Simulation summary

At the DFT-r2SCAN level, KAlTi$_{3}$O$_{8}$ [Cm] shows a volume of the conventional unit cell of 293.3 Å³, a number of formula units Z of 2 and a volume per atom of 11.28 Å³. According to DFT-r2SCAN, Ca3Ni2Pt7 [R-3m] has a cell volume (hexagonal axes) of 631.4 Å³ and a number of atoms in the cell of 36. At the DFT-r2SCAN level, IrAgCl2F4 [C2/m, monoclinic] shows a volume of the conventional unit cell of 272.5 Å³ and a number of atoms in the cell of 16. At the PET-OMat-S (machine-learned potential) level, Ga10AlInSb8As4 [P1] shows a conventional cell volume (24 atoms) of 680.1 Å³.